DFT results

| compound | symmetry | method | remark | result |
|---|---|---|---|---|
| BaN2H6S2 | P-1 | r2SCAN+rVV10 | - | out-of-plane distance between a layer's outermost nuclei 7.49 Å; interlayer spacing in the crystal 7.34 Å; distance of closest approach between atoms of different layers 2.08 Å |
| USb2O6 | C2/m | r2SCAN+rVV10 | - | out-of-plane distance between a layer's outermost nuclei 3.19 Å; interlayer spacing in the crystal 4.90 Å; distance of closest approach between atoms of different layers 2.89 Å |
| TaZr2Te6 | C2/m | r2SCAN+rVV10 | - | out-of-plane distance between a layer's outermost nuclei 3.65 Å; single-layer strain on separation from the parent crystal 0.0 %; interlayer spacing in the crystal 6.80 Å; distance of closest approach between atoms of different layers 3.88 Å |
| AlLiCs2P2 | Ibam | r2SCAN+rVV10 | The free layer's ionisation energy lies outside the usual range, so it may be wrong | out-of-plane distance between a layer's outermost nuclei 5.92 Å; interlayer spacing in the crystal 8.24 Å; distance of closest approach between atoms of different layers 3.97 Å |